Computed values

- Nd4MgIr (F-43m): DFT-r2SCAN superconducting temperature at other mu star without 4f moments (0.10) 1.3 K, superconducting temperature at other mu star without 4f moments (0.16) 0.43 K